MnIrCoPb in F4̄3m by MS0 => calculated bandgap energy 0.00 eV
Cu₂SiSe₃ in Cc by HSE06 + spin-orbit coupling => thermoelectric power of the undoped crystal at 900 K -386 μV/K
Rh2NiGe in Fmmm by r²SCAN => mean combined spin moment of each Ni atom and the polarization it induces 0.70 Bohr magnetons
tetragonal TlInSe₂(110) with a hexagonal WSe₂(0001) overlayer by r²SCAN+rVV10 with HSE06 band edges => valence band offset ΔE_v (positive if lower in TlInSe₂) -0.507 eV, conduction band offset ΔE_c (positive if lower in TlInSe₂) -0.0401 eV
Cs₂PaPuS₄ in P2/m by r²SCAN+rVV10 => plutonium 5f occupation number per atom 5.5, occupied Pu 5f band centre relative to E_F -0.87 eV, sulfur 3p occupation number per atom 4.7, occupied S 3p band centre relative to E_F -3.99 eV
FePd₇Be₈ in Pm3̄m by r²SCAN, harmonic => lowest Γ-point optical phonon frequency (r2SCAN, negative if imaginary) 85 cm⁻¹, r2SCAN maximum zone-center phonon frequency without the nonanalytic correction 527 cm⁻¹, lowest cell-doubling phonon frequency (r2SCAN, negative if imaginary) 71 cm⁻¹, largest imaginary phonon frequency (r2SCAN, given as negative, 0 if none) 0 cm⁻¹, maximum phonon frequency (r2SCAN) 527 cm⁻¹, mode-averaged phonon frequency ω_avg from the r2SCAN meta-GGA 291 cm⁻¹
Sr₅Mn₅O₁₃ in P4/m by r²SCAN => largest atomic magnetic moment 3.09 Bohr magnetons, volume magnetization μ_0M 0.00 T, energetic preference for ferromagnetism over the lowest-lying alternative ordering -36 meV per magnetic atom
K₂Mg₃Cl₈ in C2/m by r²SCAN+rVV10 => V_zz(K) -1.91 ×10²¹ V/m², K-site field-gradient asymmetry parameter 0.21, magnitude of C_Q(K) 2.79 MHz, highest-frequency K NQR line 1.40 MHz
FePt₃Cu in C2/c by r²SCAN => Fermi-level density of states g(E_F) in the presence of SOC 0.63 per eV per atom, cohesive energy including spin-orbit coupling 5.01 eV/atom
Cd₅S₃SeTe in Imm2 by GGA-PBEsol => electron effective mass m* 0.07 m_0
SrAsH in P2₁/m by PET-OMAD-S (machine-learned potential) => lowest optical-branch frequency at the BZ center (negative for an imaginary mode) 57.36 cm⁻¹
Ba₂PtH₆ in Cmce, at a temperature of 300 K by r²SCAN => lattice contribution to the thermal conductivity 2.7 W/(m K), κ_lat without phonon-isotope scattering 2.7 W/(m K), lattice thermal conductivity at a grain size of 100 nm 2.1 W/(m K), phononic thermal diffusivity 1.7 mm²/s, constant-volume heat capacity 1.54 MJ/(m³ K)